{"formula": "Al3 Pt1 Rh1 Ru1", "sg": "Amm2", "xc": "BLYP", "conventional cell volume [Å³]": 183.4, "number of atoms in the cell": 12}
{"formula": "N8 Te1 W1 Zn6", "sg": "Pm", "xc": "DFT (PBE)", "conventional cell volume (16 atoms) [Å³]": 207.3, "volume per atom [Å³]": 12.96}
{"formula": "AgGaS2 (silver gallium disulfide)", "sg": "Fdd2", "xc": "PET-OMAD-S (machine-learned potential)", "conventional cell volume (Z = 8) [Å³]": 670.7}
{"formula": "SnO2 (tin(IV) oxide)", "sg": "P42/nmc", "xc": "DFT (r2SCAN)", "conventional cell volume [Å³]": 68.61, "number of formula units Z": 2}
{"formula": "trigonal elemental selenium", "sg": "P3221", "xc": "PBEsol+SOC", "conventional cell volume (3 atoms) [Å³]": 72.29, "volume per atom [Å³]": 24.10}
{"formula": "CdSnI4", "sg": "R-3m", "xc": "HSE06+D3", "conventional cell volume (hexagonal axes, Z = 6) [Å³]": 1306}
{"formula": "K1 Mn1 Te2", "sg": "I-4m2", "xc": "DFT (r2SCAN)", "conventional cell volume [Å³]": 269.0, "number of atoms in the cell": 8}
{"formula": "Ag1 Dy1 Ra1 Te3", "sg": "Cmcm", "xc": "r2SCAN+rVV10", "conventional cell volume [Å³]": 791.0, "number of atoms in the cell": 24}
{"formula": "Pt4 Si4 Y3", "sg": "Immm", "xc": "DFT (r2SCAN)", "conventional cell volume (22 atoms) [Å³]": 408.3, "volume per atom [Å³]": 18.56}
{"formula": "Ir1 Si1 V1", "sg": "Pnma", "xc": "r2SCAN+rVV10", "conventional cell volume [Å³]": 167.2, "number of atoms in the cell": 12}
{"formula": "Cd2 Co1 N1 Pt1", "sg": "P4/mmm", "xc": "DFT (r2SCAN)", "conventional cell volume [Å³]": 75.72, "number of formula units Z": 1, "volume per atom [Å³]": 15.14}
{"formula": "CaCu2Al2", "sg": "I4/mmm", "xc": "SevenNet-0 (machine-learned potential)", "conventional cell volume (20 atoms) [Å³]": 357.8}
{"formula": "Co1 In1 Rh1 Ti1", "sg": "I-4m2", "xc": "DFT (PBEsol)", "conventional cell volume [Å³]": 116.0, "number of atoms in the cell": 8}
{"formula": "Pd3 Sc2 Y1", "sg": "P4/mmm", "xc": "PET-OMat-S (machine-learned potential)", "conventional cell volume (6 atoms) [Å³]": 116.2, "volume per atom [Å³]": 19.37}
{"formula": "Si4 Ta3 Zr1", "sg": "Pmm2", "xc": "DFT (PBE)", "conventional cell volume [Å³]": 132.1, "number of atoms in the cell": 8}
{"formula": "PtO2 (platinic oxide)", "sg": "P63mc", "xc": "optB86b-vdW", "conventional cell volume [Å³]": 71.94, "number of atoms in the cell": 6}
{"formula": "Eu1 P1 Ru2 Si1", "sg": "I4mm", "xc": "DFT (PBEsol)", "conventional cell volume [Å³]": 163.0, "number of formula units Z": 2, "volume per atom [Å³]": 16.30}
{"formula": "Se2 Y3", "sg": "R-3c", "xc": "DFT (r2SCAN)", "conventional cell volume (hexagonal axes, Z = 6) [Å³]": 819.9, "volume per atom [Å³]": 27.33}
{"formula": "alpha-diarsenic tritelluride", "sg": "C2/m", "xc": "DFT (r2SCAN)", "conventional cell volume [Å³]": 616.0, "number of formula units Z": 4}
{"formula": "Co4 Si2 Ta3", "sg": "Cm", "xc": "DFT (r2SCAN)", "conventional cell volume [Å³]": 453.2, "number of formula units Z": 4}
{"formula": "In1 O4 Sc1 Zn1", "sg": "R3m", "xc": "PET-OMAD-S (machine-learned potential)", "conventional cell volume (hexagonal axes) [Å³]": 263.5, "number of atoms in the cell": 21}
{"formula": "Co6In2CN", "sg": "Fm-3m", "xc": "DFT (PBEsol)", "conventional cell volume (Z = 4) [Å³]": 435.9}
{"formula": "Mg3 Pt6 Si2 Zn1", "sg": "R3m", "xc": "DFT (PBEsol)", "conventional cell volume (hexagonal axes, 36 atoms) [Å³]": 565.9}
{"formula": "CsSnSb", "sg": "P63mc", "xc": "hybrid DFT (HSE06)", "conventional cell volume (Z = 2) [Å³]": 249.7}
{"formula": "Cu3 Ni1 O6", "sg": "R-3", "xc": "r2SCAN+U", "conventional cell volume (hexagonal axes) [Å³]": 559.8, "number of formula units Z": 6, "volume per atom [Å³]": 9.330}
{"formula": "Ge3 Hf1 O8", "sg": "Cmmm", "xc": "PET-MAD-S 1.6 (machine-learned potential)", "conventional cell volume (24 atoms) [Å³]": 242.8}
{"formula": "IrO2 (iridium(IV) oxide)", "sg": "Pa-3", "xc": "DFT (PBEsol)", "conventional cell volume [Å³]": 115.0, "number of atoms in the cell": 12}
{"formula": "Au1 Cu2", "sg": "Immm", "xc": "DFT-LDA", "conventional cell volume (Z = 2) [Å³]": 78.27}
{"formula": "O5 V4", "sg": "I4/m", "xc": "DFT (r2SCAN)", "conventional cell volume (18 atoms) [Å³]": 179.1}
{"formula": "Pb2CdTeO6", "sg": "C2/c", "xc": "hybrid DFT (HSE06)", "conventional cell volume [Å³]": 566.0, "number of formula units Z": 4, "volume per atom [Å³]": 14.15}
{"formula": "In2 Tl1", "sg": "P6/mmm", "xc": "DFT (r2SCAN)", "conventional cell volume (3 atoms) [Å³]": 84.77}
{"formula": "HfPb2GeO8", "sg": "Pmmm", "xc": "AM05", "conventional cell volume [Å³]": 151.0, "number of formula units Z": 1}